Calculated properties

Li$_2$MnTeO$_6$ (P-31c) | r²SCAN+U, quasi-harmonic to first order, at constant pressure | heat capacity at constant pressure at 300 K (r2SCAN+U): 181 J/(mol K)
MnO$_2$ (Pbca) | r²SCAN+U, quasi-harmonic to first order, at constant pressure, with the electrons' part, if any | heat capacity at constant pressure at 300 K (r2SCAN+U): 52.5 J/(mol K); vs experiment: MnO2 (pyrolusite, P42/mnm): heat capacity 54.14 J/(mol K) (298 K)
Cs$_2$PbMnF$_6$ (Fm-3m) | r²SCAN+U, quasi-harmonic to first order, at constant pressure, with the electrons' part, if any | heat capacity at constant pressure at 300 K (r2SCAN+U): 239 J/(mol K)